Task: estimate the HSE06 result for Cs4La3PuS8 [R-3m].
Answer: calculated band gap 2.47 eV

Q: What does r²SCAN give for SrNi4As2 [R-3m]?
A: The absolute value of the nuclear quadrupole coupling constant of arsenic is 52.4 MHz and the maximum arsenic nuclear quadrupole resonance (NQR) frequency is 26.2 MHz.

Experimentally, bulk TeO2 (α, P41212) has an optical gap of 3.75 eV.
Task: estimate the HSE03 result for the (100) surface of α-TeO2 [P41212] (12.1 Å film).
Answer: calculated band gap 3.87 eV

Experimentally, ZrC (Fm-3m) has a formation enthalpy of -44.1 kcal/mol (298 K).
Q: What does SCAN give for rock salt ZrC [Fm-3m]?
A: The E_form is -0.99 eV per atom.

Q: What does derived from HSE06, and from the study of doping limits (r²SCAN+rVV10, against HSE06's band edges) give for LiSbO2 [C2/c]?
A: The width of the Fermi-level window between the doping limits is 2.09 eV.

Q: What does r²SCAN with the coupling to phonons give for Ti2C [Fd-3m]?
A: The Sommerfeld coefficient γ (r2SCAN, SOC-corrected where applicable) is 3.22 mJ/(mol K²).

Q: What does r²SCAN give for Rb3Ba2PuO6 [C2/m]?
A: The E_form is -2.48 eV per atom.

Task: estimate the r²SCAN+D3(BJ) result for ZrTe [P4/nmm].
Answer: unit-cell parameter a 3.783 Å, c 7.005 Å, crystallographic density D_x 7.248 g/cm^3, mean nearest-neighbour distance 2.935 Å and avg. distance from Te to its 5 NNs 2.954 Å